Calculated properties

Within DFT-r2SCAN, ThCr2Si2-type SmNi2As2 is found to have an energy above the hull (EAH) of 30 meV/atom, a density of states at the Fermi level of 0.35 per eV per atom, a Sommerfeld parameter γ from the bare DOS at E_F of 4.10 mJ/(mol K²) and a theoretical density of 8.52 g/cm^3.

Hf2Ir3Sn2 in R3m was studied in DFT-r2SCAN, where its energy above the hull (EAH) equals 77 meV/atom, its cohesion energy equals 6.55 eV atom⁻¹, its density of states at the Fermi level equals 0.49 per eV per atom, its Sommerfeld parameter γ from the bare DOS at E_F equals 8.05 mJ/(mol K²), its theoretical density equals 14.82 g/cm^3 and its formation energy E_f calculated with spin–orbit coupling (SOC) equals -0.732 eV atom⁻¹.

Within DFT-r2SCAN, tetragonal Y2ScGa in P4/mmm, no. 123 is found to have an energy above the hull (EAH) of 122 meV/atom, a cohesion energy of 4.09 eV atom⁻¹, a density of states at the Fermi level of 0.56 per eV per atom, a Sommerfeld parameter γ from the bare DOS at E_F of 5.24 mJ/(mol K²) and a theoretical density of 4.61 g/cm^3.

monoclinic ordered Ba1.5Sr0.5Au in C2/m, no. 12 was studied in r²SCAN+rVV10, where its energy above the hull (EAH) equals 30 meV/atom, its cohesion energy equals 3.21 eV atom⁻¹, its density of states at the Fermi level equals 0.87 per eV per atom, its Sommerfeld parameter γ from the bare DOS at E_F equals 6.15 mJ/(mol K²), its theoretical density equals 5.36 g/cm^3 and its formation energy E_f calculated with spin–orbit coupling (SOC) equals -0.504 eV atom⁻¹.

Within DFT-r2SCAN, orthorhombic CaPt2Ga5 in Immm, no. 71 is found to have an energy above the hull (EAH) of 48 meV/atom, a cohesion energy of 4.12 eV atom⁻¹, a density of states at the Fermi level of 0.25 per eV per atom, a Sommerfeld parameter γ from the bare DOS at E_F of 4.72 mJ/(mol K²), a theoretical density of 8.90 g/cm^3 and a formation energy E_f calculated with spin–orbit coupling (SOC) of -0.652 eV atom⁻¹.

rhombohedral RbCo2MnBr8 in R-3, no. 148 was studied in r²SCAN+U+rVV10, where its energy above the hull (EAH) equals 87 meV/atom, its density of states at the Fermi level equals 0.56 per eV per atom, its Sommerfeld parameter γ from the bare DOS at E_F equals 15.7 mJ/(mol K²) and its theoretical density equals 4.30 g/cm^3.

Within DFT-r2SCAN, orthorhombic YbMgAu in Pnma, no. 62 is found to have an energy above the hull (EAH) of 0.0 meV/atom, a cohesion energy of 3.12 eV atom⁻¹, a density of states at the Fermi level of 0.74 per eV per atom, a Sommerfeld parameter γ from the bare DOS at E_F of 5.25 mJ/(mol K²), a theoretical density of 9.60 g/cm^3 and a formation energy E_f calculated with spin–orbit coupling (SOC) of -0.762 eV atom⁻¹.

Within DFT-r2SCAN, cubic Y4AlBi in F-43m, no. 216 is found to have an energy above the hull (EAH) of 83 meV/atom, a cohesion energy of 4.21 eV atom⁻¹, a density of states at the Fermi level of 0.65 per eV per atom, a Sommerfeld parameter γ from the bare DOS at E_F of 9.12 mJ/(mol K²), a theoretical density of 5.60 g/cm^3 and a formation energy E_f calculated with spin–orbit coupling (SOC) of -0.475 eV atom⁻¹.

Within DFT-r2SCAN, Ti3Ga5 in Pmmm is found to have an energy above the hull (EAH) of 19 meV/atom, a cohesion energy of 4.01 eV atom⁻¹, a density of states at the Fermi level of 0.45 per eV per atom, a Sommerfeld parameter γ from the bare DOS at E_F of 8.56 mJ/(mol K²) and a theoretical density of 6.61 g/cm^3.

Within DFT-r2SCAN, tau-boride Zr2Co21B6 is found to have an energy above the hull (EAH) of 55 meV/atom, a cohesion energy of 5.30 eV atom⁻¹, a density of states at the Fermi level of 0.97 per eV per atom, a Sommerfeld parameter γ from the bare DOS at E_F of 66.1 mJ/(mol K²) and a theoretical density of 8.42 g/cm^3.

monoclinic ordered Mg3In0.5Ga1.5 in P2_1/m, no. 11 was studied in DFT-r2SCAN, where its energy above the hull (EAH) equals 47 meV/atom, its cohesion energy equals 2.23 eV atom⁻¹, its density of states at the Fermi level equals 0.36 per eV per atom, its Sommerfeld parameter γ from the bare DOS at E_F equals 4.20 mJ/(mol K²) and its theoretical density equals 3.89 g/cm^3.

tetragonal Ni4PdPt3 in P4/mmm, no. 123 was studied in DFT-r2SCAN, where its energy above the hull (EAH) equals 74 meV/atom, its cohesion energy equals 5.00 eV atom⁻¹, its density of states at the Fermi level equals 0.89 per eV per atom, its Sommerfeld parameter γ from the bare DOS at E_F equals 16.88 mJ/(mol K²), its theoretical density equals 14.67 g/cm^3 and its formation energy E_f calculated with spin–orbit coupling (SOC) equals -0.026 eV atom⁻¹.

Within DFT-r2SCAN, FeCoGaAl in Pmmm is found to have an energy above the hull (EAH) of 119 meV/atom, a cohesion energy of 4.16 eV atom⁻¹, a density of states at the Fermi level of 0.41 per eV per atom, a Sommerfeld parameter γ from the bare DOS at E_F of 3.88 mJ/(mol K²) and a theoretical density of 7.33 g/cm^3.

monoclinic Ba2CePaN4 in P2/m, no. 10 was studied in DFT-r2SCAN, where its energy above the hull (EAH) equals 3 meV/atom, its cohesion energy equals 5.61 eV atom⁻¹, its density of states at the Fermi level equals 0.46 per eV per atom, its Sommerfeld parameter γ from the bare DOS at E_F equals 8.72 mJ/(mol K²), its theoretical density equals 7.90 g/cm^3 and its formation energy E_f calculated with spin–orbit coupling (SOC) equals -1.431 eV atom⁻¹.

Within DFT-r2SCAN, orthorhombic WCo6Al5 in Cmmm, no. 65 is found to have an energy above the hull (EAH) of 25 meV/atom, a cohesion energy of 4.95 eV atom⁻¹, a density of states at the Fermi level of 0.34 per eV per atom, a Sommerfeld parameter γ from the bare DOS at E_F of 9.6 mJ/(mol K²), a theoretical density of 7.82 g/cm^3 and a formation energy E_f calculated with spin–orbit coupling (SOC) of -0.421 eV atom⁻¹.

Within DFT-r2SCAN, tetragonal Eu4CmS5 in I4/mmm, no. 139 is found to have an energy above the hull (EAH) of 12 meV/atom, a cohesion energy of 5.11 eV atom⁻¹, a density of states at the Fermi level of 0.25 per eV per atom, a Sommerfeld parameter γ from the bare DOS at E_F of 0.71 ×10⁻⁴ k_B/K per atom, a theoretical density of 6.87 g/cm^3 and a total magnetic moment of 20.88 μB per formula unit.